Computed values

When Pt$_2$La$_5$ (C2/c, No. 15) is calculated with DFT (r2SCAN), the unit cell volume is 885.6 Å³ and the number of atoms in the cell is 28.
We ran DFT (r2SCAN) on TiSe$_2$O$_6$ (P2$_1$/c, No. 14) and found that its cell volume V (Z = 2) is 289.8 Å³.